Computed values

CuZrF6 (space group P-1) by PBE0-1/3 (remark: other calculations of this phase find no net moment) → net moment 1.00 μB/formula unit
TiAu5 (space group Cmmm, orthorhombic) by DFT-r2SCAN (remark: another spin order may be lower) → net moment 1.05 μB/formula unit
Hg5As2I4 (space group P21) by r2SCAN+rVV10 → net moment 0.00 μB/formula unit
CsSc3RuRhSn (space group I4/mmm) by DFT-r2SCAN → net moment 0.00 μB/formula unit